{"formula": "monoclinic Hg₂As₃Br", "sg": "C2/c, No. 15", "xc": "r2SCAN+rVV10", "isochoric heat capacity (50 K) [J/(mol K)]": 74.4, "isochoric heat capacity (100 K) [J/(mol K)]": 111.6, "isochoric heat capacity (200 K) [J/(mol K)]": 136.8, "isochoric heat capacity (298 K) [J/(mol K)]": 143.4, "isochoric heat capacity (600 K) [J/(mol K)]": 148.2, "isochoric heat capacity (1000 K) [J/(mol K)]": 148.8}
{"formula": "monoclinic SnCr₂Ag₂S₆", "sg": "C2/m, No. 12", "xc": "r²SCAN", "vibrational entropy (50 K) [J/(mol K)]": 51, "vibrational entropy (100 K) [J/(mol K)]": 118, "vibrational entropy (200 K) [J/(mol K)]": 243, "vibrational entropy (298 K) [J/(mol K)]": 336, "vibrational entropy (600 K) [J/(mol K)]": 517, "vibrational entropy (1000 K) [J/(mol K)]": 654}
{"formula": "orthorhombic AlZn₂Ag₃", "sg": "Cmmm, No. 65", "xc": "r²SCAN", "energy above hull [meV/atom]": 23, "cohesive energy [eV/atom]": 2.55, "states at Fermi level [per eV per atom]": 0.20, "unenhanced Sommerfeld coefficient [mJ/(mol K²)]": 2.82, "density [g/cm³]": 8.50}
{"formula": "RhCu", "sg": "Amm2", "xc": "PBEsol+DMFT", "electronic heat capacity coefficient γ [mJ/(mol K²)]": 8.408}
{"formula": "orthorhombic RhPd₂Ge", "sg": "Fmmm, No. 69", "xc": "r²SCAN", "energy above hull [meV/atom]": 71, "cohesive energy [eV/atom]": 4.72, "states at Fermi level [per eV per atom]": 0.60, "unenhanced Sommerfeld coefficient [mJ/(mol K²)]": 5.64, "density [g/cm³]": 11.06}
{"formula": "Y3SbTe2", "sg": "Immm", "xc": "r2SCAN+rVV10", "energy above hull [meV/atom]": 5, "cohesive energy [eV/atom]": 5.01, "states at Fermi level [per eV per atom]": 0.47, "unenhanced Sommerfeld coefficient [mJ/(mol K²)]": 6.66, "density [g/cm³]": 6.11, "formation energy with spin-orbit coupling [eV/atom]": -1.533}
{"formula": "tetragonal Bi₂Ni₄Hf₃Sb₂", "sg": "I4̄2m, No. 121", "xc": "r²SCAN", "vibrational entropy (50 K) [J/(mol K)]": 41, "vibrational entropy (100 K) [J/(mol K)]": 133, "vibrational entropy (200 K) [J/(mol K)]": 285, "vibrational entropy (298 K) [J/(mol K)]": 386, "vibrational entropy (600 K) [J/(mol K)]": 573, "vibrational entropy (1000 K) [J/(mol K)]": 712}
{"formula": "monoclinic Pd₂Ge₂TeSe", "sg": "P2₁, No. 4", "xc": "PBEsol+DMFT", "electronic heat capacity coefficient γ [mJ/(mol K²)]": 3.306}
{"formula": "VCrB4", "sg": "P6/mmm", "xc": "r²SCAN", "energy above hull [meV/atom]": 0.0, "cohesive energy [eV/atom]": 6.05, "states at Fermi level [per eV per atom]": 0.32, "unenhanced Sommerfeld coefficient [mJ/(mol K²)]": 4.56, "density [g/cm³]": 5.15}
{"formula": "tetragonal OsVTa₆", "sg": "I4/mmm, No. 139", "xc": "r²SCAN", "energy above hull [meV/atom]": 19, "cohesive energy [eV/atom]": 7.77, "states at Fermi level [per eV per atom]": 0.76, "unenhanced Sommerfeld coefficient [mJ/(mol K²)]": 14.24, "density [g/cm³]": 16.29, "formation energy with spin-orbit coupling [eV/atom]": -0.213}
{"formula": "rhombohedral Ni₅TiP₆O₂₄", "sg": "R3, No. 146", "xc": "r2SCAN+U", "energy above hull [meV/atom]": 126, "states at Fermi level [per eV per atom]": 0.18, "unenhanced Sommerfeld coefficient [mJ/(mol K²)]": 15.1, "density [g/cm³]": 3.58}
{"formula": "a-Ta₀.₇₅Al₀.₂₅O₂.₂₅", "xc": "r2SCAN+rVV10", "remark": "a learned potential made the glass", "vibrational entropy at 300 K [k_B per atom]": 2.30, "zero-point energy [meV/atom]": 75.9}
{"formula": "Ba2HfMoO6", "sg": "I4/mmm", "xc": "r2SCAN+U", "vibrational entropy (50 K) [J/(mol K)]": 18, "vibrational entropy (100 K) [J/(mol K)]": 68, "vibrational entropy (200 K) [J/(mol K)]": 164, "vibrational entropy (298 K) [J/(mol K)]": 240, "vibrational entropy (600 K) [J/(mol K)]": 396, "vibrational entropy (1000 K) [J/(mol K)]": 519}
{"formula": "orthorhombic InAgTeSe", "sg": "I2₁2₁2₁, No. 24", "xc": "r2SCAN+rVV10", "isochoric heat capacity (50 K) [J/(mol K)]": 49.6, "isochoric heat capacity (100 K) [J/(mol K)]": 78.0, "isochoric heat capacity (200 K) [J/(mol K)]": 93.2, "isochoric heat capacity (298 K) [J/(mol K)]": 96.8, "isochoric heat capacity (600 K) [J/(mol K)]": 99.2, "isochoric heat capacity (1000 K) [J/(mol K)]": 99.6}
{"formula": "GeS", "sg": "P21/m", "xc": "r2SCAN+rVV10", "vibrational entropy (50 K) [J/(mol K)]": 7.6, "vibrational entropy (100 K) [J/(mol K)]": 22.4, "vibrational entropy (200 K) [J/(mol K)]": 47.6, "vibrational entropy (298 K) [J/(mol K)]": 65.4, "vibrational entropy (600 K) [J/(mol K)]": 98.8, "vibrational entropy (1000 K) [J/(mol K)]": 124.0, "expt.": "GeS (Pnma): standard entropy 71 J/(mol K) (298.15 K)"}
{"formula": "Ba3Ag4", "sg": "C2/m", "xc": "r²SCAN", "energy above hull [meV/atom]": 8, "cohesive energy [eV/atom]": 2.78, "states at Fermi level [per eV per atom]": 0.65, "unenhanced Sommerfeld coefficient [mJ/(mol K²)]": 10.78, "density [g/cm³]": 5.94}
{"formula": "Ba2CuZn", "sg": "Amm2", "xc": "r²SCAN", "energy above hull [meV/atom]": 56, "cohesive energy [eV/atom]": 2.43, "states at Fermi level [per eV per atom]": 0.78, "unenhanced Sommerfeld coefficient [mJ/(mol K²)]": 7.36, "density [g/cm³]": 4.81}
{"formula": "Ti3Mg2", "sg": "R-3m", "case": "-1.6% biaxial strain in the (0001) plane", "xc": "PBEsol+DMFT", "electronic heat capacity coefficient γ [mJ/(mol K²)]": 35.735}
{"formula": "B2PN", "sg": "I-42d", "xc": "PBEsol", "heat capacity at constant pressure at 300 K [J/(mol K)]": 49.96, "entropy at 298.15 K [J/(mol K)]": 28.496, "long-wavelength refractive index (mean over directions)": 2.804, "birefringence (extraordinary less ordinary index)": -0.007}
{"formula": "tetragonal In₂Ni₁₂MoV", "sg": "I4/mmm, No. 139", "xc": "PBEsol+DMFT", "electronic heat capacity coefficient γ [mJ/(mol K²)]": 33.94}
{"formula": "Al3As2N", "sg": "Cmc21", "xc": "PET-OMAD-S (machine-learned potential)", "mean linear thermal expansion coefficient at 300 K [10⁻⁶/K]": 4.341, "mean Grüneisen parameter at 300 K": 0.663, "heat capacity at constant pressure at 300 K [J/(mol K)]": 122.58, "entropy at 298.15 K [J/(mol K)]": 135.12}
{"formula": "tetragonal ZnNiCo₂C", "sg": "P4/mmm, No. 123", "xc": "r²SCAN", "energy above hull [meV/atom]": 136, "cohesive energy [eV/atom]": 4.60, "states at Fermi level [per eV per atom]": 0.16, "unenhanced Sommerfeld coefficient [mJ/(mol K²)]": 1.90, "density [g/cm³]": 8.05}
{"formula": "orthorhombic PtNiSe₂", "sg": "Pnnm, No. 58", "xc": "PBEsol+DMFT", "electronic heat capacity coefficient γ [mJ/(mol K²)]": 7.656}
{"formula": "tetragonal ZnRhLa₂C", "sg": "P4/mmm, No. 123", "xc": "PBEsol+DMFT", "electronic heat capacity coefficient γ [mJ/(mol K²)]": 8.335}
{"formula": "tetragonal ZnTiIn₂N", "sg": "P4/mmm, No. 123", "xc": "PBEsol+DMFT", "electronic heat capacity coefficient γ [mJ/(mol K²)]": 10.600}
{"formula": "MnF3", "sg": "C2/c", "xc": "r2SCAN+U", "vibrational entropy (50 K) [J/(mol K)]": 6.0, "vibrational entropy (100 K) [J/(mol K)]": 23.6, "vibrational entropy (200 K) [J/(mol K)]": 61.2, "vibrational entropy (298 K) [J/(mol K)]": 91.6, "vibrational entropy (600 K) [J/(mol K)]": 154.4, "vibrational entropy (1000 K) [J/(mol K)]": 203.6, "expt.": "standard entropy 97.1 J/(mol K) (298 K)"}
{"formula": "monoclinic Al₃BP₄", "sg": "Cm, No. 8", "xc": "r²SCAN", "mean linear thermal expansion coefficient at 300 K [10⁻⁶/K]": 3.562, "mean Grüneisen parameter at 300 K": 0.589, "heat capacity at constant pressure at 300 K [J/(mol K)]": 157.36, "entropy at 298.15 K [J/(mol K)]": 148.24}
{"formula": "cubic SnPdS", "sg": "P2₁3, No. 198", "xc": "r²SCAN", "isochoric heat capacity (50 K) [J/(mol K)]": 19.2, "isochoric heat capacity (100 K) [J/(mol K)]": 44.4, "isochoric heat capacity (200 K) [J/(mol K)]": 64.2, "isochoric heat capacity (298 K) [J/(mol K)]": 69.6, "isochoric heat capacity (600 K) [J/(mol K)]": 73.5, "isochoric heat capacity (1000 K) [J/(mol K)]": 74.4}
{"formula": "LaMgSn", "sg": "P63/mmc", "xc": "r²SCAN", "energy above hull [meV/atom]": 39, "cohesive energy [eV/atom]": 3.63, "states at Fermi level [per eV per atom]": 0.60, "unenhanced Sommerfeld coefficient [mJ/(mol K²)]": 4.26, "density [g/cm³]": 5.60, "formation energy with spin-orbit coupling [eV/atom]": -0.669}
{"formula": "triclinic BaH₂SiP₄O₁₄", "sg": "P1̄, No. 2", "xc": "r²SCAN", "isochoric heat capacity (50 K) [J/(mol K)]": 51, "isochoric heat capacity (100 K) [J/(mol K)]": 121, "isochoric heat capacity (200 K) [J/(mol K)]": 233, "isochoric heat capacity (298 K) [J/(mol K)]": 315, "isochoric heat capacity (600 K) [J/(mol K)]": 442, "isochoric heat capacity (1000 K) [J/(mol K)]": 499}
{"formula": "tetragonal ordered Ba₁.₅Sr₀.₅Zn", "sg": "P4/mmm, No. 123", "xc": "r²SCAN", "energy above hull [meV/atom]": 27, "cohesive energy [eV/atom]": 1.93, "states at Fermi level [per eV per atom]": 0.78, "unenhanced Sommerfeld coefficient [mJ/(mol K²)]": 5.49, "density [g/cm³]": 4.08}
{"formula": "monoclinic Sn₅Ru₂Sc₄", "sg": "P2/m, No. 10", "xc": "r²SCAN", "energy above hull [meV/atom]": 85, "cohesive energy [eV/atom]": 4.62, "states at Fermi level [per eV per atom]": 0.51, "unenhanced Sommerfeld coefficient [mJ/(mol K²)]": 13.3, "density [g/cm³]": 6.90, "formation energy with spin-orbit coupling [eV/atom]": -0.528}